DFT results

At the r2SCAN level, Y2Pd4GaSi3 [P-4m2] shows an occupation n_4p per Ga atom of 2.3, a Ga 4p-band center vs. E_F (occupied states) of -3.48 eV, an occupation n_3p per Si atom of 2.9 and a Si 3p-band center vs. E_F (occupied states) of -3.50 eV.
At the r2SCAN level, Fe2CoInN [P4/mmm] shows an occupation n_3d per Fe atom of 6.7, a Fe 3d-band center vs. E_F (occupied states) of -2.74 eV, an occupation n_3d per Co atom of 7.8, a Co 3d-band center vs. E_F (occupied states) of -2.39 eV, an occupation n_5s per In atom of 1.2 and an In 5s-band center vs. E_F (occupied states) of -7.45 eV.
At the r2SCAN level, Cs2CeF6 [P-3m1] shows an occupation n_2p per F atom of 5.5 and a DOS-weighted average of E − E_VBM over occupied F 2p states of -0.83 eV.
At the r2SCAN level, LaRh2As [Cmcm] shows an occupation n_5d per La atom of 2.0, a La 5d-band center vs. E_F (occupied states) of -2.85 eV, an occupation n_4f per La atom of 0.2, a La 4f-band center vs. E_F (occupied states) of -2.00 eV, an occupation n_4d per Rh atom of 8.3 and a Rh 4d-band center vs. E_F (occupied states) of -2.81 eV.
According to r²SCAN+U, Rb3Pu(PO4)2 [C2/m] has an occupation n_4p per Rb atom of 6.0, a DOS-weighted average of E − E_VBM over occupied Rb 4p states of -11.10 eV, an occupation n_6d per Pu atom of 1.2, a DOS-weighted average of E − E_VBM over occupied Pu 6d states of -5.66 eV, an occupation n_5f per Pu atom of 5.2 and a DOS-weighted average of E − E_VBM over occupied Pu 5f states of -0.44 eV.
According to r2SCAN, YPtAsO [P4/nmm] has an occupation n_4p per As atom of 3.5, an As 4p-band center vs. E_F (occupied states) of -4.65 eV, an occupation n_2p per O atom of 4.9 and an O 2p-band center vs. E_F (occupied states) of -4.82 eV.
According to r2SCAN, Ca3MgGa [Pm-3m] has an occupation n_4s per Ga atom of 1.7, a Ga 4s-band center vs. E_F (occupied states) of -5.71 eV, an occupation n_4p per Ga atom of 3.7 and a Ga 4p-band center vs. E_F (occupied states) of -1.14 eV.
According to r2SCAN, AgTiO(PO4) [C2/c] has an occupation n_2p per O atom of 5.0 and a DOS-weighted average of E − E_VBM over occupied O 2p states of -4.03 eV.
According to r²SCAN+rVV10, C4H6O7Sr [P2_1] has an occupation n_1s per H atom of 0.5, a DOS-weighted average of E − E_VBM over occupied H 1s states of -5.95 eV, an occupation n_2p per C atom of 2.2, a DOS-weighted average of E − E_VBM over occupied C 2p states of -5.48 eV, an occupation n_2p per O atom of 4.8 and a DOS-weighted average of E − E_VBM over occupied O 2p states of -3.10 eV.
According to r2SCAN, LaCoH4 [Cmcm] has an occupation n_1s per H atom of 1.2 and a DOS-weighted average of E − E_VBM over occupied H 1s states of -5.36 eV.
According to r2SCAN, Ti4Ni15Ga [P4/mmm] has an occupation n_4p per Ga atom of 2.6 and a Ga 4p-band center vs. E_F (occupied states) of -4.31 eV.
According to r²SCAN+rVV10, Ba2ScAg3Bi4 [P-4m2] has an occupation n_6s per Bi atom of 1.8, a Bi 6s-band center vs. E_F (occupied states) of -11.50 eV, an occupation n_6p per Bi atom of 4.1 and a Bi 6p-band center vs. E_F (occupied states) of -3.01 eV.
At the r²SCAN+U level, SrAlPuO6 [P-31c] shows an occupation n_3p per Al atom of 0.6, a DOS-weighted average of E − E_VBM over occupied Al 3p states of -3.67 eV, an occupation n_6d per Pu atom of 1.6, a DOS-weighted average of E − E_VBM over occupied Pu 6d states of -3.57 eV, an occupation n_5f per Pu atom of 4.7 and a DOS-weighted average of E − E_VBM over occupied Pu 5f states of -1.94 eV.
At the r2SCAN level, LaRhAg [Cmcm] shows an occupation n_4d per Ag atom of 9.8 and an Ag 4d-band center vs. E_F (occupied states) of -4.50 eV.
At the r²SCAN+rVV10 level, C15H10Cl4N2O5 [P-1] shows an occupation n_2p per C atom of 2.5, a DOS-weighted average of E − E_VBM over occupied C 2p states of -5.05 eV, an occupation n_1s per H atom of 0.6, a DOS-weighted average of E − E_VBM over occupied H 1s states of -6.54 eV, an occupation n_2p per O atom of 4.7 and a DOS-weighted average of E − E_VBM over occupied O 2p states of -3.40 eV.
At the r2SCAN level, La3Pd20Si6 [Fm-3m] shows an occupation n_5d per La atom of 2.0, a La 5d-band center vs. E_F (occupied states) of -3.14 eV, an occupation n_4f per La atom of 0.2, a La 4f-band center vs. E_F (occupied states) of -2.75 eV, an occupation n_4d per Pd atom of 9.3 and a Pd 4d-band center vs. E_F (occupied states) of -3.26 eV.
According to r²SCAN+rVV10, TaNi2Te3 [P2_1/m] has an occupation n_3d per Ni atom of 8.9, a Ni 3d-band center vs. E_F (occupied states) of -1.93 eV, an occupation n_5d per Ta atom of 4.1, a Ta 5d-band center vs. E_F (occupied states) of -2.86 eV, an occupation n_5s per Te atom of 1.8 and a Te 5s-band center vs. E_F (occupied states) of -11.65 eV.
According to r2SCAN, ZrIrBi [F-43m] has an occupation n_6p per Bi atom of 3.5 and a DOS-weighted average of E − E_VBM over occupied Bi 6p states of -3.40 eV.
According to r²SCAN+rVV10, C18H8BrClF2O3 [P-1] has an occupation n_2p per C atom of 2.6, a DOS-weighted average of E − E_VBM over occupied C 2p states of -5.07 eV, an occupation n_1s per H atom of 0.7, a DOS-weighted average of E − E_VBM over occupied H 1s states of -5.81 eV, an occupation n_2p per O atom of 4.3 and a DOS-weighted average of E − E_VBM over occupied O 2p states of -4.86 eV.
According to r2SCAN, VAu5 [Cmmm] has an occupation n_3d per V atom of 3.8, a V 3d-band center vs. E_F (occupied states) of -1.48 eV, an occupation n_5d per Au atom of 9.7 and an Au 5d-band center vs. E_F (occupied states) of -4.56 eV.
According to r2SCAN, Ni2MnAl [I4/mmm] has an occupation n_3d per Ni atom of 8.9, a Ni 3d-band center vs. E_F (occupied states) of -2.62 eV, an occupation n_3d per Mn atom of 5.6, a Mn 3d-band center vs. E_F (occupied states) of -3.06 eV, an occupation n_3p per Al atom of 2.8 and an Al 3p-band center vs. E_F (occupied states) of -4.01 eV.
According to r2SCAN, tetragonal NdVO4 has an occupation n_5d per Nd atom of 1.1, a DOS-weighted average of E − E_VBM over occupied Nd 5d states of -2.41 eV, an occupation n_3d per V atom of 2.9, a DOS-weighted average of E − E_VBM over occupied V 3d states of -2.85 eV, an occupation n_2p per O atom of 4.8 and a DOS-weighted average of E − E_VBM over occupied O 2p states of -1.78 eV.
At the r2SCAN level, PdAgZn4 [F-43m] shows an occupation n_4d per Pd atom of 9.6, a Pd 4d-band center vs. E_F (occupied states) of -2.79 eV, an occupation n_4d per Ag atom of 9.9, an Ag 4d-band center vs. E_F (occupied states) of -5.00 eV, an occupation n_3d per Zn atom of 10 and a Zn 3d-band center vs. E_F (occupied states) of -7.90 eV.
According to r2SCAN, Mg3Au4Sn [Im-3m] has an occupation n_5d per Au atom of 9.8, an Au 5d-band center vs. E_F (occupied states) of -5.18 eV, an occupation n_5s per Sn atom of 1.7, a Sn 5s-band center vs. E_F (occupied states) of -7.90 eV, an occupation n_5p per Sn atom of 3.2 and a Sn 5p-band center vs. E_F (occupied states) of -4.52 eV.
At the r²SCAN+U+rVV10 level, Fe(N2H5)2(SO4)2 [P-1] shows an occupation n_3d per Fe atom of 6.2, a DOS-weighted average of E − E_VBM over occupied Fe 3d states of -3.09 eV, an occupation n_2p per N atom of 3.8, a DOS-weighted average of E − E_VBM over occupied N 2p states of -7.71 eV, an occupation n_1s per H atom of 0.4 and a DOS-weighted average of E − E_VBM over occupied H 1s states of -8.47 eV.
At the r2SCAN level, Zn2Sn2As3N [C2] shows an occupation n_4s per As atom of 1.7, an As 4s-band center vs. E_F (occupied states) of -10.75 eV, an occupation n_4p per As atom of 4.0, an As 4p-band center vs. E_F (occupied states) of -2.72 eV, an occupation n_2p per N atom of 4.4 and a N 2p-band center vs. E_F (occupied states) of -4.00 eV.
At the r²SCAN+U+rVV10 level, NaV2Br6 [C2/m] shows an occupation n_3d per V atom of 3.5, a V 3d-band center vs. E_F (occupied states) of -1.73 eV, an occupation n_4p per Br atom of 5.5 and a Br 4p-band center vs. E_F (occupied states) of -3.04 eV.
According to r²SCAN+U, AuNp(PO4)2 [P-1] has an occupation n_5d per Au atom of 9.5, a DOS-weighted average of E − E_VBM over occupied Au 5d states of -0.98 eV, an occupation n_6d per Np atom of 1.5, a DOS-weighted average of E − E_VBM over occupied Np 6d states of -5.32 eV, an occupation n_5f per Np atom of 3.5 and a DOS-weighted average of E − E_VBM over occupied Np 5f states of -2.46 eV.
At the r2SCAN level, CrIrAl5 [P4/mmm] shows an occupation n_3d per Cr atom of 5.2, a Cr 3d-band center vs. E_F (occupied states) of -2.20 eV, an occupation n_5d per Ir atom of 8.3, an Ir 5d-band center vs. E_F (occupied states) of -3.83 eV, an occupation n_3p per Al atom of 2.2 and an Al 3p-band center vs. E_F (occupied states) of -4.16 eV.
At the r2SCAN level, Y7Ni5In6Ge3 [P-6] shows an occupation n_4d per Y atom of 2.1, an Y 4d-band center vs. E_F (occupied states) of -2.19 eV, an occupation n_3d per Ni atom of 8.9, a Ni 3d-band center vs. E_F (occupied states) of -1.78 eV, an occupation n_5s per In atom of 1.1 and an In 5s-band center vs. E_F (occupied states) of -5.84 eV.
At the r2SCAN level, Tl2ThU3O12 [R-3m] shows an occupation n_6s per Tl atom of 1.9, a DOS-weighted average of E − E_VBM over occupied Tl 6s states of -2.91 eV, an occupation n_6p per Tl atom of 0.4, a DOS-weighted average of E − E_VBM over occupied Tl 6p states of -2.10 eV, an occupation n_6d per Th atom of 1.3 and a DOS-weighted average of E − E_VBM over occupied Th 6d states of -2.70 eV.
According to r2SCAN, V6SiP [Pm-3] has an occupation n_3d per V atom of 4.1, a V 3d-band center vs. E_F (occupied states) of -1.55 eV, an occupation n_3p per Si atom of 3.2, a Si 3p-band center vs. E_F (occupied states) of -3.52 eV, an occupation n_3p per P atom of 3.8 and a P 3p-band center vs. E_F (occupied states) of -4.83 eV.